Computed values

Zn$_{2}$PdNb (P4/mmm) by r²SCAN => density 9.18 g/cc, decomposition energy ΔE$_{d}$ (compound minus competing phases) 84 meV/atom, crystal binding energy relative to isolated atoms 3.68 eV atom⁻¹, density of states at the Fermi level 0.39 per eV per atom